DFT results

formula	symmetry	theory	remark	result
U2Ru3Al	P6_3/mmc, hexagonal	DFT (PBEsol)	-	unit-cell volume (Z = 2) 196.8 Å³; volume per atom 16.40 Å³
Ga2Al2PBi3	Amm2	r2SCAN+D4	-	unit-cell volume 456.3 Å³; number of formula units Z 2
CaMnSe3	I4/m	SevenNet-l3i5 (machine-learned potential)	not the ground state; doubtful: it relaxed to a cell whose proportions differ from the given one's by over 8%	unit-cell volume 454.1 Å³; number of atoms in the cell 20; volume per atom 22.71 Å³
TiV	Pm-3m, cubic	DFT (PBE)	doubtful	unit-cell volume 30.43 Å³; number of formula units Z 1
Ir2AlInO8	P-1, triclinic	PET-OMat-S (machine-learned potential)	-	unit-cell volume 133.5 Å³; number of atoms in the cell 12
Cu5Pd3Sn3	Cm, monoclinic	PET-OMat-S (machine-learned potential)	-	unit-cell volume (22 atoms) 341.9 Å³
ScIn3Se4Te2	Cm	PET-OMat-S+D3(BJ) (machine-learned potential)	-	unit-cell volume 575.3 Å³; number of atoms in the cell 20
Nb3Si4As2	C222, orthorhombic	DFT (PBEsol)	-	unit-cell volume 268.4 Å³; number of atoms in the cell 18
KSeO2F	P21/m	r2SCAN+rVV10	-	unit-cell volume 176.2 Å³; number of atoms in the cell 10
ZnAl2Se4	P-42m	HISS	-	unit-cell volume (Z = 1) 166.0 Å³; volume per atom 23.72 Å³
RhSb3S8	R-3m, rhombohedral	r2SCAN+D3(BJ)	-	unit-cell volume (hexagonal axes) 782.2 Å³; number of formula units Z 3
BeZnS2	P3m1, trigonal	MACE-MPA-0 (machine-learned potential)	-	unit-cell volume (Z = 1) 69.36 Å³
CaInBr3	Cmcm	r2SCAN+rVV10	-	unit-cell volume (Z = 4) 634.8 Å³
VWMoPd	I4mm, tetragonal	r2SCAN meta-GGA	-	unit-cell volume (Z = 8) 478.4 Å³
chalcopyrite InGaP2	I-42d	HSE06 hybrid DFT	-	unit-cell volume 365.8 Å³; number of atoms in the cell 16
Cs4ZnPAs	R3m	MACE-MPA-0 (machine-learned potential)	-	unit-cell volume (hexagonal axes) 943.2 Å³; number of atoms in the cell 21